Computed values

Sb2TeCl (R-3m)
functional: r2SCAN+rVV10
mean Bader basin volume (Sb): 29.9 Å³
mean Bader basin volume (Te): 39.6 Å³
mean Bader basin volume (Cl): 29.7 Å³